Computed values

Compound & Space group & Functional & Calculated smallest direct gap [eV] \\
\hline
HfNiSn half-Heusler & - & HSE06 & 1.487 \\
calcite CaCO3 & R-3c & r²SCAN & 5.828 \\